DFT results

1. Ag6 Ga5 Zn1 (space group C2/m): r2SCAN meta-GGA interband ε2 (0.5 eV) 95, interband ε2 (0.75 eV) 64, interband ε2 (1 eV) 42, interband ε2 (1.25 eV) 29, interband ε2 (1.5 eV) 20, interband ε2 (2 eV) 16
2. Ag1 Ge2 Y2 (space group P4/mbm): r2SCAN meta-GGA interband ε2 (3 eV) 15, interband ε2 (5 eV) 9.3
3. Au2 Ca1 Ga5 (space group C2/m): r2SCAN meta-GGA interband ε2 (3 eV) 14, interband ε2 (5 eV) 4.1
4. Cu1 Mg1 Ni1 Sc1 (space group F-43m): r2SCAN meta-GGA interband ε2 (0.5 eV) 119, interband ε2 (0.75 eV) 26, interband ε2 (1 eV) 12, interband ε2 (1.25 eV) 7.2, interband ε2 (1.5 eV) 7.1, interband ε2 (2 eV) 8.8
5. La1 Sr3 Zn4 (space group P4/mmm): r2SCAN meta-GGA interband ε2 (0.5 eV) 86, interband ε2 (0.75 eV) 58, interband ε2 (1 eV) 30, interband ε2 (1.25 eV) 18, interband ε2 (1.5 eV) 15, interband ε2 (2 eV) 13
6. Ag2 Ba5 N2 (space group C2/m): r2SCAN+rVV10 interband ε2 (3 eV) 5.5, interband ε2 (5 eV) 2.5
7. Ag6 Ga4 Sr1 (space group P-6m2): r2SCAN meta-GGA interband ε2 (3 eV) 7.1, interband ε2 (5 eV) 5.1
8. BaRuSnP (space group P4/nmm): r2SCAN+rVV10 interband ε2 (3 eV) 8.0, interband ε2 (5 eV) 7.1
9. Cu1 Ru4 Zr5 (space group P4/mmm): r2SCAN meta-GGA interband ε2 (0.5 eV) 44, interband ε2 (0.75 eV) 38, interband ε2 (1 eV) 31, interband ε2 (1.25 eV) 33, interband ε2 (1.5 eV) 29, interband ε2 (2 eV) 22
10. Pt1 S1 Sb1 (space group Pca2_1): r2SCAN meta-GGA interband ε2 (3 eV) 14, interband ε2 (5 eV) 9.4
11. ScZr2Ga (space group P4/mmm): r2SCAN meta-GGA interband ε2 (3 eV) 12, interband ε2 (5 eV) 5.9
12. Nb3 S1 (space group I-42m): r2SCAN meta-GGA interband ε2 (0.5 eV) 85, interband ε2 (0.75 eV) 68, interband ε2 (1 eV) 59, interband ε2 (1.25 eV) 52, interband ε2 (1.5 eV) 44, interband ε2 (2 eV) 33
13. Ir2 Sr1 Ta1 Ti1 (space group I-4m2): r2SCAN meta-GGA interband ε2 (0.5 eV) 61, interband ε2 (0.75 eV) 39, interband ε2 (1 eV) 17, interband ε2 (1.25 eV) 13, interband ε2 (1.5 eV) 15, interband ε2 (2 eV) 15
14. Ag2 In1 Pr1 (space group Fm-3m): r2SCAN meta-GGA interband ε2 (0.5 eV) 25, interband ε2 (0.75 eV) 30, interband ε2 (1 eV) 23, interband ε2 (1.25 eV) 19, interband ε2 (1.5 eV) 18, interband ε2 (2 eV) 23
15. Pd1 Pt5 Ti2 (space group Pbam): r2SCAN meta-GGA interband ε2 (0.5 eV) 14, interband ε2 (0.75 eV) 25, interband ε2 (1 eV) 39, interband ε2 (1.25 eV) 33, interband ε2 (1.5 eV) 32, interband ε2 (2 eV) 47
16. Mg2Ga9Sn (space group P4/mmm): r2SCAN meta-GGA interband ε2 (0.5 eV) 234, interband ε2 (0.75 eV) 166, interband ε2 (1 eV) 115, interband ε2 (1.25 eV) 72, interband ε2 (1.5 eV) 42, interband ε2 (2 eV) 20
17. Ca4 La2 O2 Sb3 (space group I4/mmm): r2SCAN+rVV10 interband ε2 (0.5 eV) 3.2, interband ε2 (0.75 eV) 0.96, interband ε2 (1 eV) 0.79, interband ε2 (1.25 eV) 0.38, interband ε2 (1.5 eV) 0.83, interband ε2 (2 eV) 2.6
18. Ni1 Sc1 Sn2 (space group Cmcm): r2SCAN meta-GGA interband ε2 (3 eV) 18, interband ε2 (5 eV) 12
19. Rh3PtGa4 (space group I4/mmm): r2SCAN meta-GGA interband ε2 (0.5 eV) 30, interband ε2 (0.75 eV) 20, interband ε2 (1 eV) 18, interband ε2 (1.25 eV) 18, interband ε2 (1.5 eV) 14, interband ε2 (2 eV) 13
20. Al3 Co4 Ta1 (space group I4/mmm): r2SCAN meta-GGA interband ε2 (3 eV) 18, interband ε2 (5 eV) 9.0
21. Ga2 Mg3 Zn5 (space group C2/c): r2SCAN meta-GGA interband ε2 (3 eV) 8.8, interband ε2 (5 eV) 1.7
22. Ca3 Cu2 Mg1 (space group C2/m): r2SCAN meta-GGA interband ε2 (0.5 eV) 104, interband ε2 (0.75 eV) 41, interband ε2 (1 eV) 22, interband ε2 (1.25 eV) 13, interband ε2 (1.5 eV) 11, interband ε2 (2 eV) 7.0
23. Ni8Si2P (space group C2/m): r2SCAN meta-GGA interband ε2 (0.5 eV) 47, interband ε2 (0.75 eV) 39, interband ε2 (1 eV) 35, interband ε2 (1.25 eV) 35, interband ε2 (1.5 eV) 26, interband ε2 (2 eV) 18
24. Hf1 Pd5 Zn1 (space group P4/mmm): r2SCAN meta-GGA interband ε2 (3 eV) 21, interband ε2 (5 eV) 7.4